r2SCAN gives MgGa2GeO6 in C2/c a Ge rms displacement from equilibrium along a, ⟨u_a²⟩^(1/2), at 298 K of 0.070 Å, an RMS atomic displacement (Ge, b axis, 298 K) of 0.071 Å, a r.m.s. amplitude of thermal vibration of Ge along the c-axis at T = 298 K of 0.066 Å, an O rms displacement from equilibrium along a, ⟨u_a²⟩^(1/2), at 298 K of 0.087 Å, an RMS atomic displacement (O, b axis, 298 K) of 0.087 Å and a r.m.s. amplitude of thermal vibration of O along the c-axis at T = 298 K of 0.084 Å.
r2SCAN+U predicts that LiFeSe4O10 in Pnc2, orthorhombic has a Li rms displacement from equilibrium along a, ⟨u_a²⟩^(1/2), at 298 K of 0.135 Å, an RMS atomic displacement (Li, b axis, 298 K) of 0.143 Å, a r.m.s. amplitude of thermal vibration of Li along the c-axis at T = 298 K of 0.135 Å, a Fe rms displacement from equilibrium along a, ⟨u_a²⟩^(1/2), at 298 K of 0.087 Å, an RMS atomic displacement (Fe, b axis, 298 K) of 0.084 Å and a r.m.s. amplitude of thermal vibration of Fe along the c-axis at T = 298 K of 0.079 Å.
r2SCAN+U gives CaFeSn(PO4)3 in R3c, rhombohedral a r.m.s. amplitude of thermal vibration of Ca along the c-axis at T = 298 K of 0.068 Å, an rms vibrational amplitude of calcium in a direction perpendicular to c at 298 K of 0.118 Å, a r.m.s. amplitude of thermal vibration of Fe along the c-axis at T = 298 K of 0.064 Å, an rms vibrational amplitude of iron in a direction perpendicular to c at 298 K of 0.076 Å, a r.m.s. amplitude of thermal vibration of Sn along the c-axis at T = 298 K of 0.058 Å and an rms vibrational amplitude of tin in a direction perpendicular to c at 298 K of 0.068 Å.
r2SCAN gives tetragonal Ba2MgSi2O7 a r.m.s. amplitude of thermal vibration of Ba along the c-axis at T = 298 K of 0.085 Å, an rms vibrational amplitude of barium in a direction perpendicular to c at 298 K of 0.085 Å, a r.m.s. amplitude of thermal vibration of Mg along the c-axis at T = 298 K of 0.086 Å, an rms vibrational amplitude of magnesium in a direction perpendicular to c at 298 K of 0.075 Å, a r.m.s. amplitude of thermal vibration of Si along the c-axis at T = 298 K of 0.070 Å and an rms vibrational amplitude of silicon in a direction perpendicular to c at 298 K of 0.072 Å.
r2SCAN+U predicts that NiCoFeO4 in Imma, orthorhombic has a Ni rms displacement from equilibrium along a, ⟨u_a²⟩^(1/2), at 298 K of 0.061 Å, an RMS atomic displacement (Ni, b axis, 298 K) of 0.060 Å, a r.m.s. amplitude of thermal vibration of Ni along the c-axis at T = 298 K of 0.061 Å, a Co rms displacement from equilibrium along a, ⟨u_a²⟩^(1/2), at 298 K of 0.051 Å, an RMS atomic displacement (Co, b axis, 298 K) of 0.054 Å and a r.m.s. amplitude of thermal vibration of Co along the c-axis at T = 298 K of 0.053 Å.
r2SCAN+rVV10 predicts that Bi2WO4(TeO3)2 in C2/c, monoclinic has a Bi rms displacement from equilibrium along a, ⟨u_a²⟩^(1/2), at 298 K of 0.086 Å, an RMS atomic displacement (Bi, b axis, 298 K) of 0.092 Å, a r.m.s. amplitude of thermal vibration of Bi along the c-axis at T = 298 K of 0.087 Å, a W rms displacement from equilibrium along a, ⟨u_a²⟩^(1/2), at 298 K of 0.090 Å, an RMS atomic displacement (W, b axis, 298 K) of 0.068 Å and a r.m.s. amplitude of thermal vibration of W along the c-axis at T = 298 K of 0.068 Å.
r2SCAN gives BaSn(PO4)2 in P-3 a r.m.s. amplitude of thermal vibration of Ba along the c-axis at T = 298 K of 0.099 Å, an rms vibrational amplitude of barium in a direction perpendicular to c at 298 K of 0.101 Å, a r.m.s. amplitude of thermal vibration of Sn along the c-axis at T = 298 K of 0.074 Å, an rms vibrational amplitude of tin in a direction perpendicular to c at 298 K of 0.066 Å, a r.m.s. amplitude of thermal vibration of P along the c-axis at T = 298 K of 0.080 Å and an rms vibrational amplitude of phosphorus in a direction perpendicular to c at 298 K of 0.068 Å.
r2SCAN gives AlTaO4 in Pnc2, orthorhombic an Al rms displacement from equilibrium along a, ⟨u_a²⟩^(1/2), at 298 K of 0.057 Å, an RMS atomic displacement (Al, b axis, 298 K) of 0.067 Å, a r.m.s. amplitude of thermal vibration of Al along the c-axis at T = 298 K of 0.072 Å, a Ta rms displacement from equilibrium along a, ⟨u_a²⟩^(1/2), at 298 K of 0.055 Å, an RMS atomic displacement (Ta, b axis, 298 K) of 0.052 Å and a r.m.s. amplitude of thermal vibration of Ta along the c-axis at T = 298 K of 0.055 Å.
r2SCAN predicts that CaCuMg14O16 in Pmmm, orthorhombic has a Ca rms displacement from equilibrium along a, ⟨u_a²⟩^(1/2), at 298 K of 0.052 Å, an RMS atomic displacement (Ca, b axis, 298 K) of 0.062 Å, a r.m.s. amplitude of thermal vibration of Ca along the c-axis at T = 298 K of 0.060 Å, a Cu rms displacement from equilibrium along a, ⟨u_a²⟩^(1/2), at 298 K of 0.067 Å, an RMS atomic displacement (Cu, b axis, 298 K) of 0.054 Å and a r.m.s. amplitude of thermal vibration of Cu along the c-axis at T = 298 K of 0.072 Å.
r2SCAN predicts that Na5Al(PO4)2F2 in P-3 has a r.m.s. amplitude of thermal vibration of Na along the c-axis at T = 298 K of 0.115 Å, an rms vibrational amplitude of sodium in a direction perpendicular to c at 298 K of 0.115 Å, a r.m.s. amplitude of thermal vibration of Al along the c-axis at T = 298 K of 0.071 Å, an rms vibrational amplitude of aluminum in a direction perpendicular to c at 298 K of 0.070 Å, a r.m.s. amplitude of thermal vibration of P along the c-axis at T = 298 K of 0.072 Å and an rms vibrational amplitude of phosphorus in a direction perpendicular to c at 298 K of 0.070 Å.
r2SCAN gives CaRh2P2 in I4/mmm, tetragonal a r.m.s. amplitude of thermal vibration of Ca along the c-axis at T = 298 K of 0.074 Å, an rms vibrational amplitude of calcium in a direction perpendicular to c at 298 K of 0.079 Å, a r.m.s. amplitude of thermal vibration of Rh along the c-axis at T = 298 K of 0.077 Å, an rms vibrational amplitude of rhodium in a direction perpendicular to c at 298 K of 0.065 Å, a r.m.s. amplitude of thermal vibration of P along the c-axis at T = 298 K of 0.069 Å and an rms vibrational amplitude of phosphorus in a direction perpendicular to c at 298 K of 0.068 Å.
r2SCAN+rVV10 predicts that Ba2CaIn2P4 in C2/m, monoclinic has an In rms displacement from equilibrium along a, ⟨u_a²⟩^(1/2), at 298 K of 0.101 Å, an RMS atomic displacement (In, b axis, 298 K) of 0.093 Å, a r.m.s. amplitude of thermal vibration of In along the c-axis at T = 298 K of 0.112 Å, a P rms displacement from equilibrium along a, ⟨u_a²⟩^(1/2), at 298 K of 0.105 Å, an RMS atomic displacement (P, b axis, 298 K) of 0.095 Å and a r.m.s. amplitude of thermal vibration of P along the c-axis at T = 298 K of 0.100 Å.